Simulation summary

## CdGa4Bi4Se (R3m)
r²SCAN results
unit-cell volume (hexagonal axes): 943.4 Å³
number of formula units Z: 3

## La2BiO2 (I4/mmm)
HISS results
unit-cell volume (Z = 2): 235.0 Å³

## cubic ordered Hg0.25Zn0.75Se (P-43m, #215)
B3LYP+SOC results
unit-cell volume: 206.0 Å³
number of atoms in the cell: 8

## tetragonal W2Hf3C5 (I-4m2, #119)
PBEsol results
unit-cell volume: 285.1 Å³
number of atoms in the cell: 20

## hexagonal CsTi6Sb8 (P6/mmm, #191)
r2SCAN+rVV10 results
unit-cell volume (Z = 1): 387.9 Å³
volume per atom: 25.86 Å³

## skutterudite CoSb3
r²SCAN results
unit-cell volume: 741.5 Å³
number of formula units Z: 8
volume per atom: 23.17 Å³

## trigonal Na2TcF6 (P-3m1, #164)
r²SCAN results
unit-cell volume: 115.3 Å³
number of formula units Z: 1
volume per atom: 12.81 Å³

## orthorhombic CuOCl (Pna21, #33)
r2SCAN+D3(BJ) results
unit-cell volume: 824.5 Å³
number of atoms in the cell: 48